DFT results

| crystal | space group | functional | result |
|---|---|---|---|
| ScIn₂N₃ | P3m1 | GGA-PBEsol | cell volume (6 atoms) 89.76 Å³ |
| TiW₂Co | Fm3̄m | GGA-PBEsol | volume of the conventional unit cell (16 atoms) 225.1 Å³; volume per atom 14.07 Å³ |
| Cu₃BiTe₄ | I4̄2m | GGA-PBEsol | volume of the conventional unit cell (16 atoms) 445.9 Å³; volume per atom 27.87 Å³ |
| titanium nitride | P6₃/mmc | PET-OMAD-S (machine-learned potential) | unit cell volume 76.27 Å³; number of formula units Z 4 |
| BaSn₃Sb₄ | Pnma | r2SCAN+rVV10 | volume of the unit cell 1080 Å³; number of atoms in the cell 32 |
| Y₂WMoSi₂C | Cm | r²SCAN | volume of the unit cell 246.0 Å³; number of atoms in the cell 14 |
| TaMoS₂Se₂ | P3m1 | PBE+D3(BJ) | cell volume V (6 atoms) 115.5 Å³ |
| Mn₆Si | R3̄m | SevenNet-l3i5 (machine-learned potential) | unit cell volume (hexagonal axes) 234.0 Å³; number of atoms in the cell 21; volume per atom 11.14 Å³ |
| orthorhombic CaVO3 | Pnma | r2SCAN+U | cell volume V 215.4 Å³; number of atoms in the cell 20 |
| Fe₈GaP₄ | I4/m | MACE-MPA-0 (machine-learned potential) | unit cell volume 307.6 Å³; number of atoms in the cell 26 |
| TiHf₃B₄ | Pmm2 | GGA-PBEsol | unit cell volume (8 atoms) 97.03 Å³ |
| MnGa₂Sn | P2₁/c | r²SCAN | unit-cell volume 298.2 Å³; number of formula units Z 4 |
| Rh₄PdNi | Amm2 | r²SCAN | volume of the unit cell 165.1 Å³; number of formula units Z 2 |
| Sn₃Ge₄Si₃ | Cm | GGA-PBE | cell volume V 523.6 Å³; number of formula units Z 2 |
| Ta3Hg | Pm-3n | r2SCAN-L | cell volume V (Z = 2) 148.4 Å³ |
| B₃AlP₂As₂ | Cm | GFN1-xTB (tight binding) | unit cell volume (Z = 2) 233.4 Å³ |
| zirconium monosulfide | P6̄2m | r²SCAN | unit cell volume 119.0 Å³; number of formula units Z 3 |
| RbRuO₃ | Pm3̄m | r²SCAN | volume of the unit cell (Z = 1) 60.90 Å³; volume per atom 12.18 Å³ |
| CsCu₂F₅ | P2₁/c | r²SCAN | unit-cell volume (32 atoms) 492.5 Å³ |
| Cs₂Rb₂Na₄Se₃S | I4mm | MACE-MPA-0 (machine-learned potential) | unit cell volume (24 atoms) 777.3 Å³; volume per atom 32.39 Å³ |
| In11S16 | C2/m | GGA-PBEsol | unit cell volume (54 atoms) 1265 Å³ |
| Sr₄H₅F₃ | P4̄3m | GGA-PBEsol | volume of the conventional unit cell (12 atoms) 192.9 Å³ |
| Ag₂CoSn | P4/nmm | PET-OMAD-S (machine-learned potential) | unit cell volume 127.7 Å³; number of formula units Z 2; volume per atom 15.96 Å³ |
| Ba5Ti2Re2O13 | Cmcm | HSE06 | unit cell volume 1202 Å³; number of atoms in the cell 88 |